Computed values

Crystal & Space group & System & Functional & Result & experiment \\
\hline
tetragonal Ga4SnSb2Se & I-42m & Se-on-Sb antisite defect (Se_{Sb}), under the most favorable growth conditions for the defect & r2SCAN+rVV10 with HSE06 band edges & formation energy with Fermi level at valence band top (charge +1) 0.17 eV; formation energy with Fermi level at valence band top (charge 0) 0.83 eV; formation energy with Fermi level at valence band top (charge -1) 2.12 eV & - \\
rhombohedral Zr8C5N3 & R-3m & - & r2SCAN meta-GGA & highest phonon frequency 658 cm-1; mean phonon frequency 358 cm-1; Debye temperature of the mean phonon frequency 686 K; widest phonon gap 93 cm-1; zero point energy 66.5 meV/atom; isochoric specific heat at 298 K 0.368 J/(g K) & - \\
rhombohedral ZrHSeI & R3m & - & HSE06 hybrid DFT & calculated least direct gap 2.63 eV; calculated band gap with spin-orbit coupling 2.15 eV; calculated least direct gap with spin-orbit coupling 2.48 eV & - \\
monoclinic Ba3Sr2Pd3 & Cm & - & r2SCAN meta-GGA & nearest neighbours (Sr–Pd) 3.01 Å; nearest neighbours (Ba–Pd) 3.05 Å & - \\
tuite (tricalcium phosphate) & - & - & r2SCAN shifted to the HSE06 gap & onset of direct absorption at 1 per μm 7.75 eV; calculated onset above band gap 0.27 eV; onset of direct absorption at 10 per μm 7.93 eV; direct absorption at 589 nm 0.00 per μm; efficiency of an ideal solar cell 0.5 μm thick by direct absorption 0.0 % & - \\
Ti4ZnAl11 & P4mm & V substituting for Ti (site 1 of 4), 25% V & r2SCAN meta-GGA & lattice constant a 3.859 Å; lattice constant c 16.34 Å; mean distance from the doped site to its 12 nearest neighbours 2.771 Å; change in volume per atom -1.798 % & - \\
CsTlMoBr6 & P-31c & - & HSE06 hybrid DFT & calculated least direct gap 1.46 eV & - \\
tetragonal KCo2S2 & I4/mmm & - & r2SCAN meta-GGA & daylight through a 10 nm film 51 %; width of hyperbolic range 0.34 eV; mean interband ε2 from 800 to 2500 nm 3.5 & - \\
rhombohedral HfN (hafnium nitride) & R-3m & - & r2SCAN meta-GGA & density 13.75 g/cm³; energy above competing phases 33 meV/atom; cohesive energy 7.46 eV/atom; states at Fermi level 0.31 per eV per atom & HfN (Fm-3m): density 14 g/cm³; HfN (cubic, Fm-3m): cohesive energy 7.57 eV per atom (atomization energy from thermochemical data at 298 K) \\
rhombohedral Cd5S2Se2Te & R3m & - & r2SCAN meta-GGA & lowest optical phonon at the zone centre (negative if imaginary) 22.21 cm⁻¹ & - \\
monoclinic MgPb5SSe5 & P2/m & under biaxial strain of +4.5% in the (001) plane, other dimensions fixed & HSE06 hybrid DFT & calculated band gap 1.1 eV & - \\
SrAl2P2 & R-3m & on the lattice of SrIn2P2 & CAM-B3LYP & calculated band gap 3.5 eV & - \\
trigonal K2PdF6 (potassium hexafluoropalladate(IV)) & P-3m1 & - & r2SCAN meta-GGA & mean electron effective mass 4.50 electron masses & - \\
rhombohedral CoNi2Al & R-3m & - & DFT (PBEsol) & density of states within about 0.2 eV of the Fermi level 0.947 states/eV per atom; mean Fermi velocity 2.955 10⁵ m/s; spin polarisation near the Fermi level -43.16 %; shear modulus (Hill average) 84.56 GPa; Young's modulus (Hill average) 220.6 GPa; elastic constant C11 307.1 GPa & - \\
triclinic C6H6ClO2PSn & P-1 & - & r2SCAN+rVV10 & elastic constant (C11) 48.0 GPa; elastic constant (C12) 8.8 GPa; elastic constant (C13) 8.6 GPa; elastic constant (C22) 19.7 GPa; elastic constant (C23) 12.2 GPa; elastic constant (C33) 20.9 GPa & - \\
K(H2SeO3)(HSeO3) & P21/c & - & r2SCAN+rVV10 shifted to the HSE06 gap & refractive index at long wavelengths 1.72; electronic permittivity 2.97; refractive index at 589 nm 1.75; birefringence at long wavelengths 0.060; birefringence at 589 nm 0.065; Abbe number 42 & - \\
tetragonal Sc5Rh4Ga & P4/mmm & - & r2SCAN meta-GGA & absorption of a small sphere in water (400 to 700 nm) 20 μm²/μm³; absorption of a small sphere in water (700 to 1350 nm) 5.6 μm²/μm³ & - \\
orthorhombic ErCoSi2 & Cmcm & - & r2SCAN meta-GGA & permittivity at 633 nm (ε1) 0.99; permittivity at 633 nm (ε2) 11 & - \\
orthorhombic YZrIrO6 & Pca2_1 & - & r2SCAN meta-GGA & formation energy -2.6 eV per atom & - \\
monoclinic CaMnInBr5 & C2/c & - & r2SCAN+U+rVV10 & quadrupole coupling size (Mn) 14.2 MHz; highest NQR line (Mn) 4.14 MHz; field gradient Vzz (In) 6.46 ×10²¹ V/m²; field gradient's asymmetry (In) 0.23; quadrupole coupling size (In) 121 MHz; highest NQR line (In) 20.0 MHz & - \\
YMgRh4 & F-43m & - & r2SCAN meta-GGA & volume 17 Å³ per atom & - \\
Mg2SeTe & I-42d & -1.5% biaxial strain in the (100) plane & HLE17 & calculated band gap 3.3 eV & - \\
Pb3Fe2F12 & P-1 & - & r2SCAN+U & formation energy -2.6 eV per atom & - \\
orthorhombic Zr3NbTi2Ge4 & Amm2 & (100) biaxial strain, ε = +1.6% & r2SCAN meta-GGA & density of states within about 0.2 eV of the Fermi level 0.728 states/eV per atom; energy relative to the unstrained cell 6.716 meV/atom; mean in-plane stress, positive in tension 3.736 GPa & - \\